| Compound | Symmetry | System | Method | Remark | Result |
|---|---|---|---|---|---|
| monoclinic CaPdSr₃ | Cm, #8 | - | r²SCAN | - | bulk modulus B 17 GPa |
| hexagonal C₂Hf₄SbSn | P-6m2, #187 | - | r²SCAN | - | elastic constant C11 216 GPa; elastic constant C12 113 GPa; elastic constant C13 106 GPa; elastic constant C33 263 GPa; elastic constant C44 106 GPa |
| Mn5Fe4O12 | P-1 | - | r²SCAN+U | - | μ_0M_s 0.15 T |
| CaPdTeO6 | P-31c | - | r²SCAN | - | EFG V_zz (Ca) -1.73 ×10²¹ V/m²; EFG asymmetry (Ca) 0.00; absolute value of the nuclear quadrupole coupling constant of calcium 1.70 MHz; max. NQR freq. (Ca) 0.365 MHz; EFG V_zz (Te) 5.64 ×10²¹ V/m²; EFG asymmetry (Te) 0.00 |
| monoclinic CdHgTe₄Zn₂ | Cm, #8 | +2% [100] uniaxial strain | DD-RSH-CAM | - | theoretical band gap 1.37 eV |
| Y8Bi2Te3S3 | C2/m | - | r²SCAN | - | V/N 27.1 Å^3/atom |
| monoclinic FeO₆P₂ | C2/c, #15 | - | HSE06 | - | largest absolute integrated magnetization in any Fe atomic sphere 3.48 Bohr magnetons |
| tetragonal Au₃Ca₂PtSn₄ | P-4m2, #115 | - | r²SCAN | - | ε_1 at 633 nm -4.5; imaginary dielectric function ε_2(633 nm) 12 |
| a-Bi₀.₅₈Pb₀.₂₁Te₀.₂₁Ox | - | - | r²SCAN+rVV10 | a learned potential made the glass | ρ 7.846 g cm⁻³; Young's modulus of elasticity 33.930 GPa; ⟨CN_cation⟩ 4.750; average bond length 2.261 Å; per-atom formation energy -1.243 eV/atom |
| monoclinic As₆PuSr₃Th₂ | C2/m, #12 | - | r²SCAN+rVV10 | - | average Sr Bader charge 1.43 e; average Th Bader charge 2.02 e; average Pu Bader charge 1.64 e; average As Bader charge -1.66 e |
| monoclinic C₆H₈N₂OS | P2₁/c, #14 | - | r²SCAN+rVV10 | - | theoretical band gap 3.51 eV |
| orthorhombic AuPtZn₂ | Pmm2, #25 | - | r²SCAN | - | mean Pt Bader volume 19.3 Å^3; mean Au Bader volume 18.7 Å^3; mean Zn Bader volume 10.7 Å^3 |
| Tl2SnTeS5 | Cmc21 | - | r²SCAN+rVV10 | - | mean Tl Bader volume 28.1 Å^3; mean Sn Bader volume 18.1 Å^3; mean Te Bader volume 21.3 Å^3; mean S Bader volume 28.6 Å^3 |
| Sr3YCoO6 | R-3c | at 600 K | r²SCAN+U | - | 50% quantile of the κ_L-weighted phonon frequency distribution 75 cm-1; 90% quantile of the κ_L-weighted phonon frequency distribution 221 cm-1 |
| monoclinic InPdTi₂ | P2₁/m, #11 | - | r²SCAN | metallic, and in good metals electrons carry most of the heat | bulk modulus divided by modulus of rigidity 3.46; v_l 4.80 km s⁻¹; transverse wave speed c_T 2.19 km s⁻¹; mean sound speed 2.47 km s⁻¹; characteristic Debye temperature Θ 284 K; minimum lattice thermal conductivity κ_min 0.76 W/(m K) |
| rhombohedral Al₂B₂BaO₇ | R32, #155 | substitutional Ni on the Al site (Ni_Al) | r²SCAN with HSE06 band edges | - | trap level E_t − E_v (0/+) 0.79 eV; trap depth E_c − E_t (0/+) 5.60 eV; trap level E_t − E_v (-/0) 3.03 eV; trap depth E_c − E_t (-/0) 3.36 eV; trap level E_t − E_v (2-/-) 6.30 eV |